Simulation summary

1. non-crystalline Zr–La–O–N (20.2 at.% Zr, 17.2 at.% La, 55.8 at.% O and 6.9 at.% N): r²SCAN+rVV10 (remark: a learned potential made the glass; this method failed its lab check; its conductivities tend to be low) AF thermal conductivity at 100 K 0.424 W/mK, AF thermal conductivity at 150 K 0.580 W/mK, AF thermal conductivity at 200 K 0.689 W/mK, AF thermal conductivity at 250 K 0.762 W/mK, AF thermal conductivity at 400 K 0.872 W/mK, AF thermal conductivity at 500 K 0.904 W/mK
2. LaRh3B (Pm-3m): r2SCAN reflectance at 450 nm 52 %, reflectance at 550 nm 53 %, reflectance at 633 nm 55 %, reflectance at 650 nm 55 %
3. AgBi₂S₄ (Fd3̄m, #227): r²SCAN+rVV10 density of states at the Fermi level with spin-orbit coupling 0.49 per eV per atom
4. Ti₂Cu₃Ni (Cmmm, #65): r2SCAN DOS within ~0.2 eV of EF 1.034 states/eV per atom, arithmetic mean of the Voigt and Reuss shear moduli 37.85 GPa, Young's modulus (Voigt–Reuss–Hill average) 104.6 GPa, ν (Hill average) 0.382, longitudinal wave speed cL in a polycrystal 5.186 km s⁻¹, vt (polycrystal) 2.264 km s⁻¹
5. ZrNi₅P (P4/mmm, #123): r2SCAN bulk modulus B0 191 GPa
6. CrB-type YSi (Cmcm): PET-OMat-S (machine-learned potential) lowest zone-center optical phonon frequency (negative if imaginary) 141.7 1/cm
7. Sr₂ZnNbO₆ (P2₁/c, #14): r2SCAN volume magnetization μ0M 0.093 T, spin polarization at the Fermi level -92 %
8. LiRhF₅ (C2/c, #15): r2SCAN effective mass of electrons in the [101] direction 9.1 m0, effective electron mass in the b direction 16 m0
9. TiO₂(100) [P4₂/mnm] covered by HgCdTe₂(001) [zincblende (100)]: r²SCAN+rVV10 W_sep 0.368 J/m2, shortest interatomic distance across the interface 2.85 Å, dipole potential step across the interface -0.672 eV
10. LaCaNiCu (Amm2): PET-OMat-S (machine-learned potential) lowest zone-center optical phonon frequency (negative if imaginary) 83.17 1/cm
11. CoAuInSb (P2/m), Pm order with 67% unlike pairs: PET-OMat-S (machine-learned potential) ΔE relative to the Pmn21 configuration 8.723 meV atom⁻¹
12. Fd-3m LaRu2(111) on Fm-3m Pd(111): r²SCAN+rVV10 W_sep 3.40 J/m2, shortest interatomic distance across the interface 2.51 Å, ΔΦ (LaRu₂ relative to Pd) -2.46 eV